* Tl5LaCl8 (I-4, No. 82): r2SCAN+rVV10 electric field gradient Vzz at La -1.43 ×10²¹ V/m², electric field gradient asymmetry η at the lanthanum nucleus 0.00, magnitude of CQ(La) 7.12 MHz, highest La NQR frequency 1.53 MHz